Calculated properties

Task: estimate the r²SCAN result for Ti3WMn2 in P4/mmm.
Answer: volume 15.5 Å³ per atom

Q: What does PBEsol give for Co substituting for Rh in SmRhSi3 in I4mm (1 in 5)?
A: The lattice constant a is 4.140 Å, the lattice constant c is 9.745 Å, the mean distance from the doped site to its 5 nearest neighbours is 2.226 Å and the change in volume per atom is -1.631 %.

Q: What does r2SCAN+U give for YCd2NpO6 in R3?
A: The nearest neighbours (Np–O) is 2.16 Å, the nearest neighbours (Cd–O) is 2.22 Å and the nearest neighbours (Y–O) is 2.23 Å.

Q: What does r²SCAN give for Fe₄Ni₅Rh₂ in P1̄?
A: The formation energy is -0.07 eV per atom.

Q: What does r²SCAN give for YFe₂Si₂ in I4/mmm (remark: metallic, and in good metals electrons carry most of the heat)?
A: The bulk over shear modulus is 1.79, the longitudinal sound speed is 6.45 km/s, the transverse sound speed is 3.65 km/s, the mean sound speed is 4.06 km/s, the Debye temperature is 484 K and the minimum lattice thermal conductivity is 1.2 W/(m K).

Task: estimate the r2SCAN+U result for Cr₂Ti₃Sb(PO₄)₆ in P1.
Answer: net magnetic moment 0.19 μB per atom

Task: estimate the HSE06 result for a (110) slab of Cu₂CdSnTe₃Se in Cm (outermost layer a half-occupied layer of Cd, subsurface Te, from the bulk band edges).
Answer: surface ionization energy 5.20 eV

Task: estimate the r²SCAN result for Zn in place of Al, Ga or In at the interface of In0.5Al0.5P on In0.5Ga0.5P(001) (1.55×10¹⁴ per cm²).
Answer: energy relative to the main interface site (in place of Ga, in the second atomic layer of In0.5Ga0.5P) 0.03 eV, energy relative to the main interface site (in place of In, in the interior of In0.5Al0.5P) 0.24 eV and energy relative to the main interface site (in place of Al, in the interior of In0.5Al0.5P) 0.16 eV